manganese(II) metaphosphate (MnP2O6) (C2/c) by r2SCAN+U => CV at 50 K 24.3 J/(mol K), CV at 100 K 61.2 J/(mol K), CV at 200 K 112.5 J/(mol K), CV at 298 K 144.0 J/(mol K), CV at 600 K 190.8 J/(mol K), CV at 1000 K 210.6 J/(mol K)
CuMgZn2Se4 (I-42m) by r2SCAN meta-GGA => CV at 50 K 67.2 J/(mol K), CV at 100 K 131.2 J/(mol K), CV at 200 K 176.8 J/(mol K), CV at 298 K 188.8 J/(mol K), CV at 600 K 196.8 J/(mol K), CV at 1000 K 198.4 J/(mol K)